Simulation summary

DFT (r2SCAN) gives Hf5Ru6Sb (Immm) a ratio of absorption cross-section to particle volume for a small sphere suspended in water at wavelengths of 400 to 700 nm of 8.9 μm²/μm³ and a ratio of absorption cross-section to particle volume for a small sphere suspended in water at wavelengths of 700 to 1350 nm of 2.9 μm²/μm³.